Simulation summary

Task: estimate the r2SCAN result for tetragonal Ni₂IrSb (P4/mmm).
Answer: C_abs/V of a small sphere in water (400–700 nm) 12 μm²/μm³ and C_abs/V of a small sphere in water (700–1350 nm) 3.1 μm²/μm³

Q: What does r2SCAN give for tetragonal Sc₃TiCu₂ (P4mm)?
A: The C_abs/V of a small sphere in water (400–700 nm) is 24 μm²/μm³ and the C_abs/V of a small sphere in water (700–1350 nm) is 6.2 μm²/μm³.

Q: What does r2SCAN give for tetragonal SrPd₄In₈ (I4/mmm)?
A: The C_abs/V of a small sphere in water (400–700 nm) is 16 μm²/μm³ and the C_abs/V of a small sphere in water (700–1350 nm) is 4.1 μm²/μm³.

Q: What does r2SCAN give for Cr2Mn3Ga (P4/mmm)?
A: The C_abs/V of a small sphere in water (400–700 nm) is 14 μm²/μm³ and the C_abs/V of a small sphere in water (700–1350 nm) is 6.8 μm²/μm³.

Q: What does r2SCAN give for tetragonal tricopper silicide (I4/mmm)?
A: The C_abs/V of a small sphere in water (400–700 nm) is 23 μm²/μm³ and the C_abs/V of a small sphere in water (700–1350 nm) is 2.5 μm²/μm³.

Task: estimate the r2SCAN result for rhombohedral PtAu (R3̄m).
Answer: C_abs/V of a small sphere in water (400–700 nm) 18 μm²/μm³ and C_abs/V of a small sphere in water (700–1350 nm) 4.0 μm²/μm³

Task: estimate the r2SCAN result for monoclinic Y₃RhCu₃ (C2/m).
Answer: C_abs/V of a small sphere in water (400–700 nm) 20 μm²/μm³ and C_abs/V of a small sphere in water (700–1350 nm) 6.0 μm²/μm³

Task: estimate the r2SCAN+rVV10 result for rhombohedral Sn₄As₃ (R3̄m).
Answer: C_abs/V of a small sphere in water (400–700 nm) 6.4 μm²/μm³ and C_abs/V of a small sphere in water (700–1350 nm) 1.8 μm²/μm³

Task: estimate the r2SCAN result for BaIrAl3 (Imma).
Answer: C_abs/V of a small sphere in water (400–700 nm) 12 μm²/μm³ and C_abs/V of a small sphere in water (700–1350 nm) 4.1 μm²/μm³

Q: What does r2SCAN give for orthorhombic TiPt₆Cu₅ (Cmmm)?
A: The C_abs/V of a small sphere in water (400–700 nm) is 12 μm²/μm³ and the C_abs/V of a small sphere in water (700–1350 nm) is 4.1 μm²/μm³.

Q: What does r2SCAN give for Ta2W5Mo (Pbam)?
A: The C_abs/V of a small sphere in water (400–700 nm) is 12 μm²/μm³ and the C_abs/V of a small sphere in water (700–1350 nm) is 4.3 μm²/μm³.

Task: estimate the r2SCAN result for orthorhombic V₄AlC₂ (Cmcm).
Answer: C_abs/V of a small sphere in water (400–700 nm) 13 μm²/μm³ and C_abs/V of a small sphere in water (700–1350 nm) 5.1 μm²/μm³

Task: estimate the r2SCAN result for orthorhombic NbPdB (Cmcm).
Answer: C_abs/V of a small sphere in water (400–700 nm) 11 μm²/μm³ and C_abs/V of a small sphere in water (700–1350 nm) 4.0 μm²/μm³

Task: estimate the r2SCAN result for tetragonal W₂CuAl₅ (P4/mmm).
Answer: C_abs/V of a small sphere in water (400–700 nm) 6.1 μm²/μm³ and C_abs/V of a small sphere in water (700–1350 nm) 2.0 μm²/μm³

Task: estimate the r2SCAN result for tetragonal Zr₅Ru₄Zn (P4/mmm).
Answer: C_abs/V of a small sphere in water (400–700 nm) 11 μm²/μm³ and C_abs/V of a small sphere in water (700–1350 nm) 4.1 μm²/μm³

Task: estimate the r2SCAN+rVV10 result for BaSrPtZn (R3m).
Answer: C_abs/V of a small sphere in water (400–700 nm) 38 μm²/μm³ and C_abs/V of a small sphere in water (700–1350 nm) 9.6 μm²/μm³

Task: estimate the r2SCAN+rVV10 result for monoclinic ordered Ba₀.₅Sr₂.₅Bi₂ (C2/m).
Answer: C_abs/V of a small sphere in water (400–700 nm) 10 μm²/μm³ and C_abs/V of a small sphere in water (700–1350 nm) 1.9 μm²/μm³

Q: What does r2SCAN give for LaY2Zn4Si4 (Immm)?
A: The C_abs/V of a small sphere in water (400–700 nm) is 12 μm²/μm³ and the C_abs/V of a small sphere in water (700–1350 nm) is 4.5 μm²/μm³.

Task: estimate the r2SCAN result for trigonal TiVGeN (P3̄m1).
Answer: C_abs/V of a small sphere in water (400–700 nm) 17 μm²/μm³ and C_abs/V of a small sphere in water (700–1350 nm) 5.1 μm²/μm³

Task: estimate the r2SCAN result for orthorhombic Y₃PtO (Cmcm).
Answer: C_abs/V of a small sphere in water (400–700 nm) 27 μm²/μm³ and C_abs/V of a small sphere in water (700–1350 nm) 7.1 μm²/μm³

Q: What does r2SCAN give for Sc3Pt4Al (P4/mmm)?
A: The C_abs/V of a small sphere in water (400–700 nm) is 31 μm²/μm³ and the C_abs/V of a small sphere in water (700–1350 nm) is 4.8 μm²/μm³.

Q: What does r2SCAN give for orthorhombic LaYNiIr (Amm2)?
A: The C_abs/V of a small sphere in water (400–700 nm) is 14 μm²/μm³ and the C_abs/V of a small sphere in water (700–1350 nm) is 4.1 μm²/μm³.

Q: What does r2SCAN give for hexagonal CrCoAs (P6̄2m)?
A: The C_abs/V of a small sphere in water (400–700 nm) is 12 μm²/μm³ and the C_abs/V of a small sphere in water (700–1350 nm) is 4.7 μm²/μm³.

Q: What does r2SCAN give for monoclinic Pd₂Au₂Zn₃ (C2/m)?
A: The C_abs/V of a small sphere in water (400–700 nm) is 25 μm²/μm³ and the C_abs/V of a small sphere in water (700–1350 nm) is 3.8 μm²/μm³.